Simulation summary

Within PET-OMAD-S (machine-learned potential), monoclinic Al₄PAsBiSb (space group Pm, No. 6) is found to have a volume of the conventional unit cell (Z = 2) of 411.7 Å³.
Within DFT (r2SCAN), V2FeB2 (space group P4/mbm) is found to have a volume of the conventional unit cell of 93.70 Å³ and a number of formula units Z of 2.
tetragonal ScYSbAsO₈ (space group I4̄m2, No. 119) was studied in DFT (r2SCAN), where its volume of the conventional unit cell (Z = 2) equals 313.0 Å³.
orthorhombic Bi₂CoY₆ (space group Imm2, No. 44) was studied in r2SCAN+rVV10, where its volume of the conventional unit cell (Z = 4) equals 1001 Å³.
Within RPBE, L12 Ir₃Zr is found to have a volume of the conventional unit cell (Z = 1) of 63.69 Å³.
Within r2SCAN+U, orthorhombic Fe₂NiO₄ (space group Pmma, No. 51) is found to have a volume of the conventional unit cell of 440.6 Å³ and a number of atoms in the cell of 42.
La2AgGa3 (space group P3m1) was studied in DFT-PBEsol, where its volume of the conventional unit cell (Z = 1) equals 138.3 Å³ and its volume per atom equals 23.04 Å³.
CdZnPBr (space group Pna21) was studied in r2SCAN+rVV10, where its volume of the conventional unit cell (Z = 4) equals 417.0 Å³.
cubic AgMgAs (space group F4̄3m, No. 216) was studied in hybrid DFT (HSE06), where its volume of the conventional unit cell (Z = 4) equals 250.1 Å³ and its volume per atom equals 20.84 Å³.
Within GFN1-xTB (tight binding), monoclinic PbSi₅N₈ (space group Pm, No. 6) is found to have a volume of the conventional unit cell (14 atoms) of 172.8 Å³.
trigonal InSbSe (space group P3m1, No. 156) was studied in r2SCAN+rVV10, where its volume of the conventional unit cell (6 atoms) equals 188.9 Å³.
Within DFT (r2SCAN), monoclinic La₂Ca₃O₆ (space group C2/m, No. 12) is found to have a volume of the conventional unit cell (22 atoms) of 366.5 Å³ and a volume per atom of 16.66 Å³.
Within hybrid DFT (HSE06), hexagonal BeNaAs (space group P6₃/mmc, No. 194) is found to have a volume of the conventional unit cell (6 atoms) of 112.4 Å³.
tetragonal Ni₂LuB₂C (space group I4/mmm, No. 139) was studied in r2SCAN0, where its volume of the conventional unit cell (Z = 2) equals 123.2 Å³.
tetragonal AlZn₇Ca₂ (space group P4̄m2, No. 115) was studied in DFT (r2SCAN), where its volume of the conventional unit cell equals 186.3 Å³, its number of formula units Z equals 1 and its volume per atom equals 18.63 Å³.
trigonal B₂NP (space group P3m1, No. 156) was studied in DFT-PBE, where its volume of the conventional unit cell (Z = 1) equals 35.40 Å³ and its volume per atom equals 8.851 Å³.
rock-salt GaP was studied in TPSS, where its volume of the conventional unit cell equals 135.3 Å³ and its number of formula units Z equals 4.
Within DFT (r2SCAN), PtAg (space group R-3m) is found to have a volume of the conventional unit cell (hexagonal axes, 12 atoms) of 192.7 Å³.
Within AM05, orthorhombic Al₂In₆SbAs₇ (space group Amm2, No. 38) is found to have a volume of the conventional unit cell of 894.5 Å³, a number of formula units Z of 2 and a volume per atom of 27.95 Å³.
Within BEEF-vdW, AlNb₄C₃ MAX phase is found to have a volume of the conventional unit cell of 208.6 Å³ and a number of atoms in the cell of 16.
rhombohedral SnPbSc₂O₆ (space group R3̄, No. 148) was studied in DFT (LDA), where its volume of the conventional unit cell (hexagonal axes) equals 407.0 Å³ and its number of formula units Z equals 3.
monoclinic Sc₅LaO₉ (space group Cm, No. 8) was studied in DFT (r2SCAN), where its volume of the conventional unit cell (30 atoms) equals 360.5 Å³ and its volume per atom equals 12.02 Å³.
tetragonal InZr₃Hf₂ (space group P4/mmm, No. 123) was studied in PET-OMat-S (machine-learned potential), where its volume of the conventional unit cell (Z = 1) equals 137.2 Å³.
Within rev-vdW-DF2, tetragonal Fe₂PCl (space group P4mm, No. 99) is found to have a volume of the conventional unit cell of 66.97 Å³ and a number of formula units Z of 1.